{"formula": "Cu2SiTe3", "sg": "Imm2, No. 44", "xc": "DFT-r2SCAN", "W_adh with a sapphire (0001) substrate from r²SCAN [J/m^2]": 0.17, "interfacial energy with sapphire(0001) (r2SCAN) [J/m^2]": 2.01, "wetting ratio Wa/Wc on α-Al₂O₃(0001) from the r2SCAN meta-GGA": 0.29}